Compound	Space group	Theory	Conventional cell volume [Å³]	Number of atoms in the cell	Volume per atom [Å³]
InTe	P63/mmc	PET-OMat-S+D3(BJ) (machine-learned potential)	283.4	8	35.43